Computed values

compound, space group, functional, remark, result
ThTe, Pm-3m, r2SCAN+rVV10, -, permittivity at 633 nm (ε1) 0.66; permittivity at 633 nm (ε2) 11
Ge3SeTe2, "C2/c, No. 15", PET-OMat-S (machine-learned potential), -, lowest optical phonon at the zone centre (negative if imaginary) -103.9 cm⁻¹
cubic SrF2(111) on top of rhombohedral RbSmO2(0001), -, r2SCAN+rVV10 with HSE06 band edges, 4f levels left out, valence offset (film less substrate) -6.91 eV; conduction offset (film less substrate) -2.72 eV
hexagonal Ti5Si3(10-10)/orthorhombic Ca2Si(011) stack, -, r2SCAN+rVV10 with HSE06 band edges, this method failed a lab check: a barrier's change between two metals on one substrate, electron barrier 0.24 eV; hole barrier 0.44 eV